Simulation summary

La4FeOS6 (P63mc) by r²SCAN -> average QTAIM charge of La 1.96 e, average QTAIM charge of Fe 1.06 e, average QTAIM charge of O -1.36 e, average QTAIM charge of S -1.26 e
Pu₃PaK₄S₈ (R3̄m, #166) by r²SCAN+rVV10 -> average QTAIM charge of K 0.80 e, average QTAIM charge of Pa 2.20 e, average QTAIM charge of Pu 1.73 e, average QTAIM charge of S -1.32 e
Ga₃Fe₂Ba (Cmcm, #63) by r²SCAN -> average QTAIM charge of Ba 1.14 e, average QTAIM charge of Fe -0.02 e, average QTAIM charge of Ga -0.37 e
Mn2CuZn9 (P-1) by r²SCAN -> average QTAIM charge of Mn 0.35 e, average QTAIM charge of Cu -0.23 e, average QTAIM charge of Zn -0.05 e